r2SCAN+D3(BJ) gives Ac1 Hg1 I1 O6 (space group P312) a cell volume (Z = 1) of 140.0 Å³. DFT (r2SCAN) predicts that La3 Sn4 (space group Cmcm) has a cell volume V (28 atoms) of 877.5 Å³.